rhombohedral In3Se2S2 (space group R-3m) by G0W0@r2SCAN → G0W0/r2SCAN relative band narrowing at E_F -2 %, width of the occupied bands in r²SCAN-based single-shot GW 7.65 eV, quasiparticle residue Z_F at the Fermi surface in G₀W₀ starting from r2SCAN 0.687